Calculations on Ba2Cu3S5 [Cmmm] with N12 yield a volume of the unit cell of 464.3 Å³, a number of formula units Z of 2 and a volume per atom of 23.22 Å³.

Calculations on Be3Mn4Si3O12S [P-43n] with r2SCANh yield a unit cell volume (Z = 2) of 563.0 Å³ and a volume per atom of 12.24 Å³.

Calculations on InSb₂Se [R3m, No. 160] with r2SCAN+D3(BJ) yield a cell volume V (hexagonal axes, 12 atoms) of 343.6 Å³.

Calculations on MgAl [Pmma, No. 51] with MEAM (force field) yield a unit cell volume (4 atoms) of 79.53 Å³.